Task: estimate the r2SCAN result for AlTi₆Ge (space group No. 187).
Answer: Re(ε) at 633 nm 4.7 and ε2 at 633 nm 25

Task: estimate the r2SCAN result for YRe4Si2 (space group P42/mnm).
Answer: Re(ε) at 633 nm 12 and ε2 at 633 nm 20

Q: What does r2SCAN give for AlIn₄Ag₃Ba₂ (space group No. 115)?
A: The Re(ε) at 633 nm is -9.7 and the ε2 at 633 nm is 14.

Task: estimate the r2SCAN result for Fe₂PrSi₂ (space group No. 139).
Answer: Re(ε) at 633 nm 2.2 and ε2 at 633 nm 14

Task: estimate the r2SCAN result for Ga₂Cu₄Y₃ (space group No. 12).
Answer: Re(ε) at 633 nm -9.4 and ε2 at 633 nm 11

Task: estimate the r2SCAN result for Ga₂PtSc₂ (space group No. 127).
Answer: Re(ε) at 633 nm 7.7 and ε2 at 633 nm 16

Q: What does r2SCAN give for Li4AgAl (space group Immm)?
A: The Re(ε) at 633 nm is -13 and the ε2 at 633 nm is 8.7.

Q: What does r2SCAN give for PtGa (space group P213)?
A: The Re(ε) at 633 nm is 7.4 and the ε2 at 633 nm is 17.

Q: What does r2SCAN give for CuPt₂Ge₄ (space group No. 166)?
A: The Re(ε) at 633 nm is -12 and the ε2 at 633 nm is 17.

Task: estimate the r2SCAN+rVV10 result for PtSbSe₄ (space group No. 12).
Answer: Re(ε) at 633 nm 17 and ε2 at 633 nm 12

Q: What does r2SCAN give for Bi₂Sc₄O (space group No. 139)?
A: The Re(ε) at 633 nm is 4.1 and the ε2 at 633 nm is 8.2.

Q: What does r2SCAN give for Hf2PtAs (space group P21/m)?
A: The Re(ε) at 633 nm is 6.4 and the ε2 at 633 nm is 13.